Calculated properties

| crystal | space group | system | method | result |
|---|---|---|---|---|
| Cs2Te5 | Cmcm, #63 | - | r2SCAN+rVV10 | ρ_calc 5.14 g/cm³; decomposition energy (negative if stable) -16 meV per atom; energy of cohesion 2.70 eV atom⁻¹ |
| SrSO3 | P21/m, #11 | - | PBE | εs 10.3 |
| Heusler Ru2TiAl | Fm-3m | - | r2SCAN | ρ_calc 8.30 g/cm³; energy of cohesion 6.05 eV atom⁻¹; electronic density of states at the Fermi level N(EF) 0.88 per eV per atom |
| antiperovskite Lu3InN | - | - | PBEsol | phonon-limited TCR at 300 K 0.38 % per K |
| Cu2Si2S5 | C2, #5 | S-site P | r2SCAN+rVV10, against HSE06's band edges | dopant acceptor level above the valence band maximum 1.00 eV; deepest defect level measured from the nearest band edge 1.00 eV |
| MgAgBi | F-43m, #216 | - | PET-OMAD-S (machine-learned potential) | polycrystalline longitudinal sound velocity 3.050 km/s; speed of sound (shear waves, polycrystal) 1.364 km/s; Debye temperature ΘD from the average sound velocity 158.1 K |
| ErOCl | P63mc, #186 | - | r2SCAN+rVV10 | V/N 18.5 Å3/atom |
| Pb3Zr2TiO9 | P3m1, #156 | - | phonons at Γ and the response to a field (r2SCAN) | zero-frequency dielectric constant ε(0) given to AMSET 99.8; effective polar-mode energy Epo 56 meV |
| RhIrAl2 | P4/mmm | - | r2SCAN | V/N 13.3 Å3/atom |
| YNi4CuSi3 | Cmcm, #63 | - | r2SCAN | ρ_calc 6.40 g/cm³; energy of cohesion 5.13 eV atom⁻¹; electronic density of states at the Fermi level N(EF) 0.55 per eV per atom |
| Ru2GeTa | P4/mmm, #123 | - | LDA | magnetization M 0.00 μB/atom |
| PbICl | Pnma, #62 | - | PBE | computed electronic band gap 2.85 eV |